First-principles data

At the r2SCAN+rVV10 level, BiInSi2Te6 [R3] (temperature: 300) shows a lattice thermal conductivity along c at 300 K by the Boltzmann equation in r2SCAN of 0.77 W/(m K).